{"formula": "AgNiI₄", "sg": "C2", "case": "+4.5% shear, axes [010] and [100]", "xc": "PBEsol+DMFT", "Sommerfeld coefficient [mJ/(mol K²)]": 24.534}
{"formula": "CaYNi", "sg": "Cmcm", "xc": "r²SCAN", "energy above the convex hull [meV atom⁻¹]": 26, "cohesive energy of the solid [eV atom⁻¹]": 3.84, "electronic DOS g(EF) [per eV per atom]": 0.71, "unenhanced Sommerfeld coefficient γ [mJ/(mol K²)]": 5.04, "density [g cm⁻³]": 3.82}
{"formula": "Sc₂Rh₃Si₅", "sg": "Ibam", "xc": "r²SCAN", "energy above the convex hull [meV atom⁻¹]": 20, "cohesive energy of the solid [eV atom⁻¹]": 5.68, "electronic DOS g(EF) [per eV per atom]": 0.37, "unenhanced Sommerfeld coefficient γ [mJ/(mol K²)]": 8.7, "density [g cm⁻³]": 5.80}
{"formula": "HfPt₆Sn", "sg": "P4/mmm", "xc": "r²SCAN", "energy above the convex hull [meV atom⁻¹]": 0.0, "cohesive energy of the solid [eV atom⁻¹]": 6.25, "electronic DOS g(EF) [per eV per atom]": 0.23, "unenhanced Sommerfeld coefficient γ [mJ/(mol K²)]": 4.24, "density [g cm⁻³]": 18.79, "formation enthalpy with spin-orbit coupling [eV atom⁻¹]": -0.748}